Calculated properties

Q: What does r²SCAN give for Cu2B2S3Se (Pc) (-3% uniaxial strain along [100])?
A: The longest S–neighbour distance in the first coordination sphere is 1.981 Å and the avg. transverse strain ε_T is 0.827 %.